DFT results

Calculations on B1 LaSb with PBE yield a net magnetic moment per formula unit of 0.00 μB. With r2SCAN, we obtain for AgMnZnAsTe4 (I-4, #82) (remark: another spin order may be lower) a net moment of 5.00 μB/formula unit. With r2SCAN, we obtain for BaMnSnSb (Cmcm, #63) (remark: another spin order may be lower) a net moment of 4.19 μB per formula unit. Calculations on KNaAu (Fmmm, #69) with r2SCAN yield a total magnetic moment per formula unit of 0.00 μB. Calculations on MgInVO4 (C2/m, #12) with r²SCAN+U yield a net moment per formula unit of 0.00 μB. With MS-B86bl, we obtain for SrCrF6 (Fm-3m, #225) a net moment per formula unit of 2.0 μB. With r2SCAN, we obtain for ZrTaMn (Imma, #74) a net moment per formula unit of 0.00 μB. Calculations on Cu3Al14S24 (Cm, #8) with r2SCAN yield a magnetic moment of 0.00 μB per formula unit. With r²SCAN+rVV10, we obtain for Sr2Mg17 (R-3m, #166) a total spin moment of 0.00 μB/formula unit. Calculations on TiRhCoTl (I-4m2) with LDA yield a total magnetic moment per formula unit of 0.00 μB. Calculations on YC3N5 (P-1, #2) with r²SCAN+rVV10 yield a net magnetic moment of 0.00 μB/formula unit. Calculations on Ni6InO8 (Fm-3m, #225) with r2SCAN (remark: another spin order may be lower) yield a total magnetic moment of 1.00 μB per formula unit. Calculations on Li4YPu3S8 (R-3m, #166) with r2SCAN yield a total spin moment of 15.00 μB/formula unit. With mBEEF, we obtain for NdCuIn3 (I4mm, #107) (remark: another spin order may be lower) a total magnetic moment of 3.51 μB per formula unit. With PBE, we obtain for MgCoO2 (Pmn21, #31) (remark: not the ground state) a net magnetic moment of 3.0 μB per formula unit. Calculations on LaRuSi2 (P21/m, #11) with r2SCAN yield a total spin moment of 0.00 μB/formula unit. With r²SCAN+rVV10, we obtain for PaPuBr6 (C2/m, #12) a net magnetic moment of 7.00 μB/formula unit. With HISS, we obtain for CoPt3Ni3 (Imm2, #44) (remark: another spin order may be lower) a net moment of 5.99 μB per formula unit. Calculations on Fe2AsS3 (Pm) with r2SCAN yield a total magnetic moment per formula unit of 0.00 μB. With LDA, we obtain for Co2Ni (P-3m1, #164) a magnetic moment of 3.76 μB per formula unit. Calculations on Na2LiSn (Fm-3m, #225) with r2SCAN yield a magnetic moment of 0.00 μB per formula unit. With r2SCAN, we obtain for Li2ZnSnTe4 (I-42m) a net magnetic moment of 0.00 μB/formula unit. Calculations on Sc20Zr7N26 (Fm-3m, #225) with r2SCAN yield a net magnetic moment of 0.00 μB per formula unit. Calculations on Li4Mn3Cr(PO4)4 (Pm, #6) with r²SCAN+U yield a magnetic moment of 1.00 μB/formula unit. With r2SCAN, we obtain for Ba2Zn4BiAs3 (P21/m, #11) a total magnetic moment of 0.00 μB per formula unit. Calculations on BiVO4 (Pbcn, #60) with r2SCAN yield a magnetic moment of 0.00 μB per formula unit. With PBE+U, we obtain for CsFeTiO4 (Imm2) a net magnetic moment of 0.00 μB/formula unit. Calculations on Ti6AgBi (Amm2) with r2SCAN yield a net magnetic moment per formula unit of 0.00 μB. With PBE+U, we obtain for SrLaMn4O7 (P21) (remark: another spin order may be lower) a magnetic moment per formula unit of 1.00 μB. With r²SCAN+rVV10, we obtain for Cr2SnBi4 (P-1, #2) a total spin moment per formula unit of 0.00 μB. Calculations on rhombohedral Fe2(SO4)3 with r²SCAN+U yield a net moment of 0.00 μB/formula unit. Calculations on MgFeO3 (R-3, #148) with HSEsol (remark: other calculations of this phase find no net moment) yield a net moment per formula unit of 2.0 μB.